DFT results

When La<sub>2</sub>Ni<sub>2</sub>In (P4/mbm) is calculated with r²SCAN, the La 5d projected DOS at the Fermi level (states/eV per La atom) is 0.65, the La 4f projected DOS at the Fermi level (states/eV per La atom) is 0.098, the Ni 3d projected DOS at the Fermi level (states/eV per Ni atom) is 0.40, the In 5s projected DOS at the Fermi level (states/eV per In atom) is 0.045 and the In 5p projected DOS at the Fermi level (states/eV per In atom) is 0.65.

We ran HSE on K<sub>2</sub>Mn(SO<sub>4</sub>)<sub>2</sub>·2H<sub>2</sub>O (103) (P-1) (O<sub>4</sub>H termination above OH, from the bulk band edges) and found that its surface ionization energy is 6.84 eV.

When ZrCuGeSi (P4/nmm) is calculated with HSE, the volume per atom is 16.0 Å^3/atom.

When LaYAl<sub>2</sub>O<sub>6</sub> (Imm2) is calculated with HSE, the calculated bandgap is 5.70 eV.

We ran r²SCAN on Sc<sub>2</sub>GaBi (Cmcm) and found that its DOS(E<sub>F</sub>) (with SOC) is 0.43 per eV per atom.

We ran PET-OMat-S (machine-learned potential) on YGaSe2 (R-3m) and found that its single-crystal elastic constant C44 is 27.00 GPa, its ν<sub>VRH</sub> is 0.236, its longitudinal wave velocity of the polycrystalline aggregate is 3.783 km/s, its isotropic aggregate V<sub>S</sub> is 2.224 km/s and its θ<sub>D</sub> from elastic constants is 245.0 K.

We ran r²SCAN on TiNiPtZn (I-4m2) and found that its elastic shear modulus is 66.6 GPa, its Young modulus is 179 GPa, its Poisson ratio (ν) is 0.35, its D<sub>calc</sub> is 11.3 g/cc, its B is 194 GPa and its universal anisotropy index A^U is 2.8.

When Mg<sub>4</sub>AgAl (I422) is calculated with r²SCAN (remark: elastically unstable), the stiffness matrix element C<sub>11</sub> is 58.5 GPa, the stiffness matrix element C<sub>12</sub> is 62.5 GPa, the stiffness matrix element C<sub>13</sub> is 38.3 GPa, the stiffness matrix element C<sub>33</sub> is 86.1 GPa, the stiffness matrix element C<sub>44</sub> is 27.7 GPa and the stiffness matrix element C<sub>66</sub> is 20.0 GPa.